Calculated properties

- HfW3Se7Te (No. 156): DFT-LDA density of states within about 0.4 eV of the Fermi energy 0.164 states/eV per atom
- AgAu (No. 129), 2 + 2 superlattice: PBEsol+D3 density of states within about 0.4 eV of the Fermi energy 0.276 states/eV per atom
- Ir4Pt6Ni2CuAu3 (No. 1), at 3 GPa: HSE06 hybrid DFT density of states within about 0.4 eV of the Fermi energy 0.651 states/eV per atom
- Nb4WCr3N4 (No. 38): WC density of states within about 0.4 eV of the Fermi energy 0.376 states/eV per atom